r2SCAN predicts that Y3Cu2Zn (space group P-3m1) has an ε2^inter(3 eV) of 8.3 and an ε2^inter(5 eV) of 7.2.
r2SCAN gives orthorhombic SrCu2Zn (space group Pmmn) an ε2^inter(3 eV) of 4.4 and an ε2^inter(5 eV) of 4.4.
r2SCAN predicts that monoclinic CaAgSn3 (space group Cm) has an ε2^inter(0.5 eV) of 49, an ε2^inter(0.75 eV) of 31, an ε2^inter(1 eV) of 21, an ε2^inter(1.25 eV) of 20, an ε2^inter(1.5 eV) of 20 and an ε2^inter(2 eV) of 21.
r2SCAN gives Sr2NiAuP2 (space group P-6m2) an ε2^inter(0.5 eV) of 6.4, an ε2^inter(0.75 eV) of 17, an ε2^inter(1 eV) of 13, an ε2^inter(1.25 eV) of 11, an ε2^inter(1.5 eV) of 7.3 and an ε2^inter(2 eV) of 7.9.